Simulation summary

Calculations on EuGeLi$_{2}$S$_{4}$ (I-42m, No. 121) with PET-OMat-S (machine-learned potential) yield a unit cell volume (Z = 2) of 333.0 Å³.

With MACE-MPA-0+D3(BJ) (machine-learned potential), we obtain for ordered AlP$_{0.875}$As$_{0.125}$ (Cm, No. 8) a unit cell volume of 653.3 Å³, a number of atoms in the cell of 32 and a volume per atom of 20.42 Å³.